Calculated properties

C3HfNbTa2 in #160 was studied in PBEsol, where its density of states within about 0.2 eV of the Fermi level equals 0.484 states/eV per atom.
Within SG4, Co3Ge2Si2Zr in #6 is found to have a density of states within about 0.2 eV of the Fermi level of 0.695 states/eV per atom.
Within SOGGA, Nb4Si4TaTi in #83 ((001) plane strained biaxially by +1%, remaining dimensions unchanged) is found to have a density of states within about 0.2 eV of the Fermi level of 0.569 states/eV per atom, an energy relative to the unstrained cell of 4.204 meV/atom and a mean in-plane stress, positive in tension of 4.785 GPa.
Rh7Ti in #225 ((001) plane strained biaxially by +3%, remaining dimensions unchanged) was studied in PBEsol, where its density of states within about 0.2 eV of the Fermi level equals 0.968 states/eV per atom, its energy relative to the unstrained cell equals 44.20 meV/atom and its mean in-plane stress, positive in tension equals 16.00 GPa.
Within PBEsol, AuGaHf4 in #97 is found to have a density of states within about 0.2 eV of the Fermi level of 1.155 states/eV per atom, a shear modulus (Hill average) of 32.31 GPa, a Young's modulus (Hill average) of 89.78 GPa, an elastic constant C11 of 178.9 GPa, an elastic constant C12 of 116.0 GPa and an elastic constant C13 of 115.0 GPa.
Within LDA, Ag2Al3Cu3Ni2 in #8 is found to have a density of states within about 0.2 eV of the Fermi level of 0.387 states/eV per atom.
Within r2SCAN, Ag2AsPd5 in #139 ((110) plane strained biaxially by -2.25%, remaining dimensions unchanged) is found to have a density of states within about 0.2 eV of the Fermi level of 0.439 states/eV per atom, an energy relative to the unstrained cell of 16.54 meV/atom and a mean in-plane stress, positive in tension of -8.016 GPa.
Pd3S5Se in #146 was studied in r2SCAN+D3(BJ), where its density of states within about 0.2 eV of the Fermi level equals 0.290 states/eV per atom.
As4Bi5Te in #71 (under 1 GPa pressure) was studied in PBEsol, where its density of states within about 0.2 eV of the Fermi level equals 0.343 states/eV per atom.
Pt3In in I4/mmm (+2.4% uniaxial strain along [110], other dimensions held) was studied in LDA, where its density of states within about 0.2 eV of the Fermi level equals 0.873 states/eV per atom, its mean Fermi velocity equals 3.324 10⁵ m/s, its energy relative to the unstrained cell equals 8.384 meV/atom and its uniaxial stress, positive in tension equals 6.640 GPa.
Within PBEsol+SOC, B2CLaNi2 in #139 is found to have a density of states within about 0.2 eV of the Fermi level of 0.371 states/eV per atom.
Within PBEsol, L12 Ir3V (+1.5% uniaxial deformation along [001]) is found to have a density of states within about 0.2 eV of the Fermi level of 0.565 states/eV per atom, a mean Fermi velocity of 4.687 10⁵ m/s, an energy relative to the unstrained cell of 4.023 meV/atom and a uniaxial stress, positive in tension of 6.346 GPa.